Calculated properties

| Compound | Symmetry | Theory | Result |
|---|---|---|---|
| GeO₂ (100) [P4₂/mnm] with a Te (10-10) [P3₁21] overlayer | - | r2SCAN+rVV10 with HSE06 band edges | valence band offset E_v(film) − E_v(substrate) 4.05 eV; conduction band offset E_c(film) − E_c(substrate) 0.71 eV |
| ZrCuZnSn | Pmmm | r²SCAN | density of states at the Fermi level with spin-orbit coupling 0.33 per eV per atom |
| Zr₂CoRh | P2₁/m, #11 | r²SCAN | mean Bader charge on zirconium atoms 1.46 e; mean Bader charge on cobalt atoms -1.35 e; mean Bader charge on rhodium atoms -1.58 e |
| La2CuZn3 | Pmm2 | r²SCAN | worst-axis ρ_0λ 17.1 ×10⁻¹⁶ Ω m² |